First-principles data

ZrSnSi2O7 (C2, No. 5) by r2SCAN -> enthalpy of formation -2.85 eV atom⁻¹
Nb4W2SiGe3 (Amm2) by LDA -> enthalpy of formation -0.32 eV atom⁻¹
CuAu-I-type MnNi by HSE06 -> enthalpy of formation -0.43 eV atom⁻¹
Y2MnPt9 (P4/mmm, No. 123) by r2SCAN -> enthalpy of formation -0.86 eV atom⁻¹